Simulation summary

rhombohedral InMg2Y2 (space group R-3m, no. 166) / DFT-r2SCAN / DOS at E_F: 0.93 per eV per atom
trigonal Zn3CuPt2 (space group P-3m1, no. 164) / DFT-r2SCAN / DOS at E_F: 0.31 per eV per atom
Pd12Ga3Sn (space group P4/mmm) / DFT-r2SCAN / DOS at E_F: 0.73 per eV per atom
tetragonal Zr2HfMgC (space group P4/mmm, no. 123) / DFT-r2SCAN / DOS at E_F: 0.45 per eV per atom
orthorhombic AuSr (space group Cmcm, no. 63) / DFT-r2SCAN / DOS at E_F: 0.62 per eV per atom
Sr2PdPt3In4 (space group P-4m2) / DFT-r2SCAN / DOS at E_F: 0.47 per eV per atom
monoclinic ScY4Se7 (space group Cm, no. 8) / r²SCAN+rVV10 / DOS at E_F: 0.14 per eV per atom
tetragonal Co3Fe13 (space group P4/mmm, no. 123) / DFT-r2SCAN / DOS at E_F: 0.45 per eV per atom